| formula | symmetry | system | theory | result |
|---|---|---|---|---|
| BaPt4Bi12 | Im-3 | - | r2SCAN+rVV10 | distance between the nearest platinum and bismuth atoms 2.79 angstrom; distance between the nearest barium and bismuth atoms 3.74 angstrom |
| TaPt2S3Se3 | P3m1 | neutral S-on-Se antisite (site 2 of 3), 36-atom cell | r2SCAN+D3(BJ) | average DOS within approximately ±0.4 eV of the Fermi level 0.225 states/eV per atom |
| La4AlSn8 | Pmm2 | - | r²SCAN | average Bader volume of La 24.7 Å^3; average Bader volume of Al 13.5 Å^3; average Bader volume of Sn 33.1 Å^3 |
| ordered In0.75Ga0.25P0.25Sb0.75 | R3m | - | HSE06 | average DOS within approximately ±0.2 eV of the Fermi level 0.023 states/eV per atom |